DFT results

compound  space group  functional  result
CsCuCl3 (cesium copper trichloride)  R-3, no. 148  r²SCAN+rVV10  unit cell volume (hexagonal axes) 4108 Å³; number of formula units Z 18
C4H4Br2HgN2  C2/c  r²SCAN+D3(BJ)  volume of the conventional unit cell 737.8 Å³; number of atoms in the cell 52
Al2GaIn3Sb6  C222, no. 21  PBEsol  volume of the conventional unit cell 761.5 Å³; number of formula units Z 2; volume per atom 31.73 Å³
Lu5SSe4  I4/mmm, no. 139  PBEsol  volume of the unit cell 418.3 Å³; number of formula units Z 2